Crystal; Space group; System; Functional; Remark; Static dielectric constant; lab value
TaSmO4; No. 36; -; DFT (r2SCAN); -; 41.4; -
β-Y2Si2O7; -; -; DFT (r2SCAN); -; 8.7; -
Ba3SiS5; I4/mcm; -; r2SCAN and r2SCAN+rVV10; -; 14.0; -
Na2HgGeSSe3; Cm; -; DFT-PBEsol; doubtful; 12.9; -
SnMgF6; No. 225; -; DFT-PBEsol; -; 4.9; -
AlInLi2Se2S2; No. 5; -; DFT-PBEsol; -; 8.0; -
minyulite (KAl2(PO4)2F·4H2O); -; -; r2SCAN and r2SCAN+rVV10; -; 5.6; -
CoLi3Na2O4; No. 58; -; r2SCAN+U and HSE06; -; 9.5; -
CoBF5; No. 15; -; r2SCAN+U and HSE06; -; 3.9; -
Ga2BaO4; No. 227; -; DFT-PBEsol; -; 15.4; -
AlYLi2SeS3; No. 6; -; DFT-PBEsol; -; 21.1; -
Sr2Li3NaS4; No. 8; constrained to the NaLi3Sr2Se4 lattice; DFT-PBEsol; -; 13.9; -
Sn3TeS8; R-3m; -; r2SCAN and r2SCAN+rVV10; -; 25.5; -
Ag2GaAlTe4; I-4; -; r2SCAN and r2SCAN+rVV10; -; 10.7; -
InNaSi2O6 pyroxene; -; -; DFT (r2SCAN); -; 7.3; -
OsLiF6; No. 148; -; r2SCAN and HSE06; -; 5.4; -
LaCaNS; No. 160; -; DFT-PBEsol; -; 22.1; -
Mg2ZnO3; Immm; -; r2SCAN+D3(BJ); -; 12.6; -
PtMnF6; No. 148; -; r2SCAN+U and HSE06; -; 5.3; -
Zn2Ba2Sb2O; No. 194; -; r2SCAN and r2SCAN+rVV10; -; 18.0; -
La3LuO6; Cm; -; DFT-PBEsol; -; 25.1; -
BaSrO4; Cmmm; -; DFT (r2SCAN); doubtful: two programs disagree under PBEsol; 18.5; -
HgPbNa2Cl6; No. 146; uniaxially strained by +0.75% along [1-100]; DFT-PBEsol; -; 12.5; -
rock-salt AgCl; Fm-3m; -; DFT (r2SCAN); -; 10.9; static permittivity 12.3 (rock salt (B1), at 1 MHz)